1. BaIn (I4/mmm): r²SCAN density of states at the Fermi level 0.77 per eV per atom
2. ordered AgSn0.5Ge0.5S2 (Pmn21, orthorhombic), tin-on-germanium antisite, in the growth regime where the defect forms most readily: r2SCAN with HSE06 band edges formation energy in the 0 charge state with the Fermi level at the valence band maximum 0.26 eV, formation energy in the -1 charge state with the Fermi level at the valence band maximum 2.36 eV, formation energy in the -2 charge state with the Fermi level at the valence band maximum 3.93 eV
3. AlCu (P4/mmm, tetragonal): MACE-MPA-0 (machine-learned potential) (remark: doubtful: it relaxed to a cell whose proportions differ from the given one's by over 8%; without LO-TO splitting) ω_max(Γ) 241 cm-1
4. AlC2Sr (C2/m, monoclinic): r²SCAN magnetic moment 0.00 μB per atom
5. Be2S5SnZn2 (Imm2, orthorhombic): PET-OMat-S+D3(BJ) (machine-learned potential) lowest zone-center optical phonon frequency (negative if imaginary) 30.19 cm-1
6. In3Al2GaSb6 (P31m): PBEsol (remark: doubtful: the gap is so narrow that the bands may be crossed or inverted) computed direct band gap 0.100 eV
7. BGa2Hf6 (P-62m, hexagonal): r²SCAN density of states at the Fermi level 0.73 per eV per atom
8. alpha-CoV2O6 (C2/m), at 600 K: r2SCAN+U κ-weighted median phonon group velocity for transport along the most conductive direction 3.2 km/s, median phonon lifetime (heat-carrying modes, κ_max direction) 0.37 ps
9. WIr3 (Pm-3m): HSE06 (remark: without LO-TO splitting) ω_max(Γ) 172 cm-1
10. Lu2Ti2O7(100) contacted by NdSb(100): r2SCAN+rVV10 with HSE06 band edges (remark: this method failed a lab check: a barrier's change between two metals on one substrate; 4f levels left out) n-type Schottky barrier 0.80 eV, p-type Schottky barrier 3.47 eV
11. C20H18OS (P21, monoclinic): r2SCAN+rVV10 electron effective mass 3.90 m_e
12. CsCl-type IrZr, 193Ir Mössbauer spectroscopy: r²SCAN δIS (Ir, rel. to Ir metal) 1.56 mm/s, QS(Ir) 0.00 mm/s
13. AgZnGaTe3 (Cm), Zn vacancy, in the growth that favours it most: r2SCAN+rVV10 with HSE06 band edges (remark: further charges may be stable) E_form (EF at midgap) 0.17 eV
14. Bi2CdMnO6 (R3, rhombohedral): r2SCAN+U (remark: the magnetic order is undecided) magnetic moment 0.30 μB per atom
15. I6Pb5S2 (C2/m, monoclinic): MS2 heat of formation -0.56 eV per atom
16. Bi2Sr3 (R-3, rhombohedral), holes: HSE06 + SOC Seebeck coefficient at 600 K and a carrier concentration of 1e+18 cm⁻³ 133 μV/K, Seebeck coefficient at 600 K and a carrier concentration of 1e+19 cm⁻³ 233 μV/K, Seebeck coefficient at 600 K and a carrier concentration of 1e+20 cm⁻³ 89 μV/K
17. F11Pd2Y (I4/mcm, tetragonal): r2SCAN + SOC spin splitting of the valence band 0.00 meV, coefficient α of the SOC-induced valence-band spin splitting 0.00 eV Å, conduction band spin-splitting energy 0.00 meV, spin-splitting coefficient α for conduction electrons 0.00 eV Å
18. cubic AsB (F-43m, cubic), complex of the hydrogen interstitial and the hydrogen interstitial: HSE06 complex binding energy (H(i)^{0} + H(i)^{0} → (H(i)-H(i))^{0}, positive means attraction) 2.11 eV
19. LiRb2S4V (Fddd, orthorhombic): r2SCAN+rVV10 first-order pressure coefficient of the electronic gap -44.2 meV/GPa, computed volume deformation potential of the band gap aV 0.81 eV, computed direct-gap volume deformation potential aV 0.81 eV, bulk modulus −V(∂P/∂V) 18.3 GPa
20. S2Sb2Se (R-3m, rhombohedral), biaxially strained by -1.5% in the (0001) plane: optB86b-vdW (remark: doubtful) strain energy per atom 3.641 meV/atom
21. AuNdSn (P63mc, hexagonal): r²SCAN Sn-site Vzz 8.80 ×10²¹ V/m², asymmetry parameter η of the Sn EFG tensor 0.00
22. Br6NpRbTl (P-31c, trigonal): r2SCAN+rVV10 heat of formation -1.57 eV per atom
23. S8Sc5Y3 (R-3m, rhombohedral): r²SCAN heat of formation -2.15 eV per atom
24. BaSrVF6 (P-31c): r2SCAN+U B0 52 GPa
25. Cl6Cu2Ga (P-1, triclinic): HSE06 largest sphere-integrated Cu moment magnitude 0.45 μB
26. ordered CaCuP0.5As0.5 (P-6m2, hexagonal), +0.8% uniaxial strain parallel to [1-100]: r²SCAN average volume per atom 19.2 A^3/atom
27. Br6RhTl2 (Fm-3m, cubic): r2SCAN+rVV10 magnetisation μ0M 0.045 T, electron spin polarisation at εF -97 %
28. Ni2Ru (C2/m): r²SCAN occupation n_3d per Ni atom 8.8, occupied Ni 3d band center relative to the Fermi level -2.22 eV, occupation n_4d per Ru atom 7.3, occupied Ru 4d band center relative to the Fermi level -3.39 eV
29. O4TiZn2 (P-3m1, trigonal): GW (G0W0 from HSE06) computed E_gap 5.24 eV; vs measured: O4TiZn2 (cubic inverse spinel, Fd-3m): optical gap 3.56 eV (direct Tauc plot, phase assigned within multiphase powder, diffuse reflectance Tauc plot)
30. Ba4Ta2O9(0001) on a Sb2TeSe2(0001) substrate: r2SCAN+rVV10 with HSE06 band edges barrier height for electrons going from Sb2TeSe2 to Ba4Ta2O9 5.12 eV
31. SrNiPuS3 (Cmcm): r²SCAN magnetisation μ0M 0.36 T, electron spin polarisation at εF 100 %
32. Co2GaNb (Fm-3m, cubic), (100) surface, terminated by NbGa over 2 Co: r²SCAN work function Φ 4.09 eV